Computed values

## Hf₅Ru₄Co (P4/mmm)
MACE-MPA-0 (machine-learned potential) results
unit cell volume (10 atoms): 167.6 Å³

## SrBaNBr (R-3m)
PBEsol results
conventional cell volume (hexagonal axes, 24 atoms): 620.7 Å³
volume per atom: 25.86 Å³

## HfZrWC₂ (R3m)
SevenNet-0 (machine-learned potential) results
volume of the conventional unit cell (hexagonal axes, 15 atoms): 209.2 Å³

## fluorosulfonyl azide (Cc)
HSE06+D3(BJ) results
volume of the unit cell (28 atoms): 409.1 Å³